Simulation summary

* Ba9Te2SeC9 (P-62m): r2SCAN meta-GGA cell volume V (Z = 1) 591.0 Å³
* alpha-Ti (P63/mmc): DFT (PBE) cell volume (2 atoms) 34.80 Å³
* rhombohedral Co12DyB6 (R-3m): DFT (PBE) cell volume (hexagonal axes, Z = 3) 563.2 Å³
* ZnCd$_{6}$Sb$_{2}$Te$_{4}$ (C2/c): r2SCAN+rVV10 volume of the unit cell 1653 Å³, number of formula units Z 4, volume per atom 31.79 Å³
* Fe2VSi (P42/mmc): r2SCAN meta-GGA unit cell volume (Z = 2) 94.80 Å³
* TbBa$_{2}$SbO$_{6}$ (Fm$\bar{3}$m): r2SCAN meta-GGA conventional cell volume (Z = 4) 605.6 Å³
* ordered CsCaAs$_{0.25}$P$_{0.25}$Sb$_{0.5}$ (Aem2): r2SCAN meta-GGA volume of the unit cell (48 atoms) 1925 Å³
* Ir$_{6}$MnMo (P$\bar{6}$m2): r2SCAN meta-GGA cell volume V (8 atoms) 113.5 Å³, volume per atom 14.19 Å³
* rock-salt LaAs (Fm$\bar{3}$m): r2SCAN+rVV10 cell volume (8 atoms) 235.6 Å³
* PbZnSSe (P3m1): TM cell volume 99.83 Å³, number of atoms in the cell 4, volume per atom 24.96 Å³
* SnSr (Cmcm): r2SCAN meta-GGA unit-cell volume (Z = 4) 279.0 Å³, volume per atom 34.88 Å³
* Ga$_{4}$Ni$_{2}$Co (I4/mmm): r2SCAN meta-GGA unit cell volume (Z = 2) 184.7 Å³
* AlIn$_{3}$N$_{3}$Sb (Pm): DFT (PBEsol) conventional cell volume 137.4 Å³, number of formula units Z 1
* AgSrAs (P$\bar{6}$m2): PET-MAD-S 1.6 (machine-learned potential) volume of the unit cell 75.69 Å³, number of formula units Z 1, volume per atom 25.23 Å³
* Rh$_{2}$BaP$_{2}$ (I4/mmm): r2SCAN meta-GGA cell volume V 198.4 Å³, number of formula units Z 2
* TaCo2B2 (P31): r2SCAN meta-GGA unit cell volume (15 atoms) 144.5 Å³
* beta-Nb2N (P-31m): DFT (PBEsol) volume of the unit cell (Z = 3) 118.5 Å³, volume per atom 13.17 Å³
* PbSi$_{2}$Ge$_{3}$ (C222$_{1}$): PET-MAD-S 1.6 (machine-learned potential) unit-cell volume 584.5 Å³, number of atoms in the cell 24, volume per atom 24.35 Å³
* In3SbP2 (I-4m2): PBE+D3(BJ) unit cell volume 342.8 Å³, number of formula units Z 2
* BiSr$_{2}$H (P4/mmm): DFT (PBE) cell volume 127.6 Å³, number of formula units Z 1, volume per atom 31.90 Å³
* kesterite Cu2ZnSnSe4 (I-4): r2SCAN+SOC cell volume V (Z = 2) 369.7 Å³
* Cs6OTe2 (P-3m1): vdW-DF3-opt2 conventional cell volume (Z = 1) 367.0 Å³, volume per atom 40.78 Å³
* chalcopyrite AlCuS$_{2}$ (I$\bar{4}$2d): r2SCAN+rVV10 volume of the unit cell 290.4 Å³, number of formula units Z 4, volume per atom 18.15 Å³
* IrKS$_{2}$ (P6$_{3}$/mmc): DFT (PBEsol) cell volume V 156.1 Å³, number of atoms in the cell 8, volume per atom 19.51 Å³